DFT results

HSEsol predicts that Ge14 Mg13 P1 Sb27 Zn1 (P1) has an energy above the convex hull of competing phases of 93 meV per atom.

DFT-r2SCAN predicts that Ge1 O3 Sr2 (Pnma) has an energy above the convex hull of competing phases of 29 meV per atom.

DFT-r2SCAN predicts that Ba2 Cs1 F11 Ga2 (I4/mmm) has an energy above the convex hull of competing phases of -11 meV per atom.

r2SCAN+rVV10 gives GdIBr (R3m) an energy above the convex hull of competing phases of 12 meV per atom.